[DD-RSH-CAM] Sr3Ga4O9 [P-1, no. 2], Li_Sr, lattice site 2i, frac. coords [0.06, 0.05, 0.19]: ZPL position for electron capture by a center of charge 0 = 3.73 eV, lattice relaxation energy for electron capture by the 0 charge state = 1.31 eV, mean phonon energy E_ph for capture of an electron by the 0 charge state = 53 meV, Huang–Rhys factor S (lower bound, electron capture, q = 0) = 24.5, classical electron capture barrier ΔE_b (initial charge 0) = 1.12 eV, emission peak energy for radiative electron capture in charge state 0 = 2.42 eV